Calculated properties

| Compound | Space group | System | Theory | Constant-volume heat capacity C_V at 298 K (MLIP, harmonic approximation) [J/(mol K)] |
|---|---|---|---|---|
| AuHg₁₀Na₂Pd₅ | Immm | element: Na | a learned potential, harmonic, at constant volume, without any electrons' part, on a structure that the potential relaxed and DFT didn't | 439 |